According to r2SCAN meta-GGA, the (001) monoclinic Ta₅Nb₄Ni₂₈ surface (space group #12) (without spin polarization) has a vacuum work function of 4.47 eV.
At the r2SCAN meta-GGA level, cubic Cr₃Au (space group #223) (constrained to the V₃Au lattice) shows a D(E) averaged from about 0.2 eV below to about 0.2 eV above EF of 0.510 states/eV per atom, a shear modulus (VRH average) of 94.48 GPa, a VRH Young's modulus of 236.5 GPa, a C11 of 344.8 GPa, a C12 of 65.61 GPa and a C44 of 72.41 GPa.
At the HSE06 hybrid DFT level, the (201̄) monoclinic bismuth tungsten oxide surface (space group #12) (terminated by 2 O, with O beneath, from the bulk band edges) shows a surface ionisation energy of 7.32 eV.
According to r2SCAN meta-GGA, monoclinic NbNi₆Zn₅ (space group #10) has a NN Ni–Zn separation of 2.48 Å and a NN Nb–Ni separation of 2.53 Å.
At the r2SCAN meta-GGA level, the (101) tetragonal Ti₄MoC₄ surface (space group #87) (Ti-terminated, with C and Ti beneath) shows a vacuum work function of 2.99 eV.
At the DFT (PBEsol) level, tetragonal LaCu₂BiO₂S₂ (space group #99) (constrained to the LaCu₂BiO₂Se₂ lattice) shows a lowest q = 0 optical phonon frequency ν_opt (minus sign if imaginary) of 33.66 cm^-1.
According to r2SCAN meta-GGA, orthorhombic Ta₅Mn (space group #65) has a resistivity–mean free path product along the worst axis of 14.5 ×10⁻¹⁶ Ω m².
According to r2SCAN+DMFT at 600 K with a fixed double counting, tetragonal Fe₅B₃ (space group #140) has a smaller of the magnetic-ion shares of the valence and conduction band edge states in DMFT, taken as 0 when no gap exists or a wide band sets it of 0.00 %.
At the r2SCAN + SOC level, CB electrons in orthorhombic Mg₂InPN₄ (space group #31) shows a maximum power factor divided by relaxation time at 300 K of 2.3 ×10¹⁰ W/(m K² s), a maximum power factor divided by relaxation time at 600 K of 6.3 ×10¹⁰ W/(m K² s) and a maximum power factor divided by relaxation time at 900 K of 11 ×10¹⁰ W/(m K² s).
At the r2SCAN meta-GGA level, triclinic CuGeF₆ (space group #2) (300 K) shows a κ_lat (a axis) of 5.4 W/(m·K), a lattice thermal conductivity κl in the b direction of 4.0 W/(m·K) and a κ_lat (c axis) of 6.7 W/(m·K).
At the HSE06 + SOC level, hole carriers in monoclinic SrZr₂F₁₀ (space group #15) (remark: The holes are so heavy that they may hop rather than move in bands, which the calculation assumes) shows a thermopower at 900 K for a doping level of 1e+18 cm⁻³ of 840 μV K⁻¹, a thermopower at 900 K for a doping level of 1e+19 cm⁻³ of 641 μV K⁻¹, a thermopower at 900 K for a doping level of 1e+20 cm⁻³ of 443 μV K⁻¹ and a thermopower at 900 K for a doping level of 1e+21 cm⁻³ of 243 μV K⁻¹.
According to r2SCAN meta-GGA, Pd2GeAs (space group Pmc21) has an Im ε_inter at ħω = 0.5 eV of 83, an Im ε_inter at ħω = 0.75 eV of 62, an Im ε_inter at ħω = 1 eV of 40, an Im ε_inter at ħω = 1.25 eV of 34, an Im ε_inter at ħω = 1.5 eV of 22 and an Im ε_inter at ħω = 2 eV of 17.
According to SevenNet-l3i5 (machine-learned potential), Mg3ZnO4 (space group P-6m2) has a heat of formation of -2.34 eV atom⁻¹.
At the r2SCAN meta-GGA level, TaW2Mo (space group Pmmm) shows an unscreened Drude plasma frequency ħω_p of 6.97 eV, a smallest principal Drude plasma energy ħω_p of 6.75 eV, a lowest plasmon energy of 15.38 eV, a plasmonic FOM (−Re ε/Im ε) at 633 nm of 0.10, an αs (opaque sample) of 36 % and a visible light transmission (VLT) through a 10 nm film of 20 %.
According to r2SCAN+U shifted to the HSE06 gap, monoclinic CuMgMn₃O₈ (space group #12) has a refractive index n for 589 nm light polarised normal to (001) of 2.40, an index of refraction along b at a wavelength of 589 nm of 2.62 and a refractive index n along [100] at λ = 589 nm of 2.75.
According to HSE06 hybrid DFT, tetragonal KLiMnI₄ (space group #82) has a calculated minimum vertical gap between the valence and conduction bands of 4.06 eV and a calculated band gap in the presence of spin-orbit coupling of 3.88 eV.
According to HSE06 hybrid DFT, the (001) surface of Y2HfO5 (space group Cmcm) (16.1 Å film) has a calculated Eg of 4.21 eV.
At the r2SCAN meta-GGA level, orthorhombic Pr₃NS₃ (space group #62) shows a Bader volume averaged over Pr sites of 20.0 Å³, a Bader volume averaged over N sites of 16.6 Å³ and a Bader volume averaged over S sites of 30.1 Å³.
According to HSE06 hybrid DFT, rock-salt AgBr (space group Fm-3m) (on the r2SCAN structure) has a calculated minimum vertical gap between the valence and conduction bands of 3.77 eV. Measurements on AgBr (phase not stated) find a smallest direct gap of 4.44 eV (4.2 K, exciton peak plus binding energy, optical absorption).
At the r2SCAN+D3(BJ) level, a V_O× center (next to 1 Ca and 1 Sn) in trigonal Ba₃CaSn₂O₉ (space group #164) (relative to the pure elements, supercell of 30 atoms) shows an E_f of -0.29 eV.
At the r2SCAN meta-GGA level, Au5Zn4 (space group P63/mcm) shows a reflectance at 450 nm of 69 %, a reflectance at 550 nm of 72 %, a reflectance at 633 nm of 77 % and a reflectance at 650 nm of 77 %.
At the r2SCAN+rVV10 level, the 121Sb Mössbauer spectrum of La3Sb2Se (space group Immm) shows a Sb IS vs. InSb of 1.12 mm/s, a signed quadrupole coupling constant (QCC) of Sb of 0.27 mm/s, an EFG Vzz (Sb) of -0.62 ×10²¹ V/m² and an asymmetry parameter η of the Sb EFG tensor of 0.31.
At the r2SCAN meta-GGA level, a dilute Fe impurity in tetragonal pentatungsten trisilicide (remark: it replaces Si) shows a solution enthalpy at the solid solubility limit of 0.22 eV, a solute misfit volume of 0.4 Å³ per solute atom and a magnetic moment of the solute atom of 1.9 μ_B.
According to r2SCAN meta-GGA, CoTe (space group P63/mmc) has a total magnetic moment per atom of 0.00 μ_B/atom.
According to r2SCAN meta-GGA, orthorhombic CaLa₃Cu₂ (space group #26) has an Im ε_inter at ħω = 0.5 eV of 62, an Im ε_inter at ħω = 0.75 eV of 47, an Im ε_inter at ħω = 1 eV of 37, an Im ε_inter at ħω = 1.25 eV of 35, an Im ε_inter at ħω = 1.5 eV of 27 and an Im ε_inter at ħω = 2 eV of 18.
According to r2SCAN meta-GGA, tetragonal Sr₂PdPt₄Ga₃ (space group #115) has a CIELAB lightness L* of 78, a redness (a*) of 4, a CIELAB yellow-blue coordinate b* of 3 and a C*ab of 5.
At the r2SCAN meta-GGA level, orthorhombic AcNiSn₂ (space group #63) shows a ⟨q_Bader⟩(Ac) of 1.63 e, a ⟨q_Bader⟩(Ni) of -0.62 e and a ⟨q_Bader⟩(Sn) of -0.51 e.
At the r2SCAN+rVV10 level, orthorhombic potassium tetrabromoindate (space group #52) shows a shear modulus of 6.1 GPa, a modulus of elasticity of 15.9 GPa, a Poisson's ratio ν of 0.31, a density ρ of 3.80 g/cm³, a hydrostatic bulk modulus of 13.7 GPa and a universal anisotropy index A^U of 0.69.
At the r2SCAN meta-GGA level, orthorhombic Hf₂ZrCoIr₂Al₃ (space group #38) shows a density ρ of 10.9 g/cm³.
According to r2SCAN meta-GGA, tetragonal Fr₂NiH₄ (space group #136) has a NN Ni–H separation of 1.52 Å and a NN Fr–H separation of 3.16 Å.
At the TASK level, rhombohedral BaSrBiVO₆ (space group #146) shows a harmonic mean of the directional hole effective masses of 1.028 m0.
According to r2SCAN+rVV10, rhombohedral NaSmTe₂ (space group #166) (300 K) has a lattice thermal conductivity κL of 2.2 W/(m·K), a kL (no isotope scattering) of 2.3 W/(m·K), a lattice contribution to the thermal conductivity with 100 nm grains of 1.8 W/(m·K), a phonon thermal diffusivity of 1.8 mm²/s, an isochoric heat capacity Cv of 1.26 MJ/(m³ K) and a heat-capacity-weighted anharmonic phonon linewidth as a percentage of frequency of 2.5.